Simulation summary

Formula; Symmetry; Method; Remark; Net magnetic moment [μB/formula unit]
Br6OsTl; R-3m, rhombohedral; DFT-r2SCAN; -; 0.00
AsP3Sc5; Cm, monoclinic; DFT-HSE06; -; 0.00
FeO3Sr2; Immm, orthorhombic; optB86b-vdW; other calculations of this phase find no net moment; 2.61
chalcopyrite GaInP2; I-42d, tetragonal; HSE06+D3; -; 0.00
NaOH·H2O; Pca21; r2SCAN+rVV10; -; 0.00
As2BaO8Pb2; R-3m, rhombohedral; DFT-r2SCAN; -; 0.00
Ni2Pt6Ta; C2/m, monoclinic; DFT-r2SCAN; -; 0.00
CsLiO3Sn2; R-3c, rhombohedral; r2SCAN+rVV10; -; 0.00
Co2MnSn; Fm-3m; revPBE; -; 5.06
CLaLi2Si2; I4/mmm, tetragonal; DFT-PBEsol; -; 0.00
Cd4NaP3; R-3m, rhombohedral; DFT-r2SCAN; -; 0.00
F4MoO6V2; Fmm2, orthorhombic; r2SCAN+rVV10; -; 0.00
BiCoPaO5; C2/c; r2SCAN+U; -; 0.00
BBaBeF7; P2_1, monoclinic; DFT-PBE; -; 0.00
Ta7S12; C2/m; r2SCAN+D4; the magnetic order is undecided; 0.60
MnNiP; Pnma; DFT-r2SCAN; -; 0.00